{"compound": "CoScO3 perovskite", "method": "r²SCAN+U", "me* [mₑ]": 1.80}
{"compound": "CsBaTiF6", "space_group": "Imma, No. 74", "method": "r²SCAN+U", "me* [mₑ]": 10.00}
{"compound": "KMg2Cl5", "space_group": "Cmcm, No. 63", "method": "r²SCAN", "me* [mₑ]": 0.44}
{"compound": "Cd4SnSiO8", "space_group": "P2/m, No. 10", "system": "at 6 GPa", "method": "optB88-vdW", "me* [mₑ]": 0.16}
{"compound": "C24H16", "space_group": "P21", "system": "at 8 GPa", "method": "r²SCAN+D3(BJ)", "remark": "doubtful: the cell isn't fully relaxed", "me* [mₑ]": 0.92}
{"compound": "K2ZnO2", "space_group": "I4/mmm", "method": "GGA-PBEsol", "me* [mₑ]": 0.61}
{"compound": "RuS2", "space_group": "Pnnm, No. 58", "method": "GGA-PBEsol", "me* [mₑ]": 0.45}
{"compound": "CaFeF4", "space_group": "C2/c, No. 15", "method": "r²SCAN+U", "me* [mₑ]": 6.40}
{"compound": "C7H8AgN3O4", "space_group": "P-1, No. 2", "method": "r²SCAN+rVV10", "me* [mₑ]": 4.50}
{"compound": "HfPd2O6", "space_group": "P-31m", "method": "AM05+U", "me* [mₑ]": 0.56}
{"compound": "alpha-cristobalite SiO2", "space_group": "P41212", "system": "+4.5% shear strain between [001] and [100]", "method": "sX-LDA", "me* [mₑ]": 0.55, "expt.": "SiO2 (amorphous): electron mass = 0.5 m_e (film, tunnelling effective mass, thermally grown thin oxide, Fowler-Nordheim tunnelling)"}
{"compound": "Li2AgNbS4", "space_group": "Pmn21, No. 31", "method": "r²SCAN", "me* [mₑ]": 2.80}
{"compound": "Li2GaVO4", "space_group": "P-1, No. 2", "method": "r²SCAN+U", "me* [mₑ]": 4.70}
{"compound": "YCuMo2O8", "space_group": "P1, No. 1", "method": "r²SCAN", "me* [mₑ]": 1.60}
{"compound": "SrLa2Te2F4", "space_group": "I4/mmm, No. 139", "method": "optPBE-vdW", "me* [mₑ]": 0.55}
{"compound": "SrZrRhAl", "space_group": "F-43m, No. 216", "method": "HSE06", "me* [mₑ]": 0.26}